{"formula": "orthorhombic Na2AgH3", "sg": "Cmc2_1", "xc": "DFT (r2SCAN)", "unit-cell volume [Å³]": 342.2, "number of formula units Z": 4}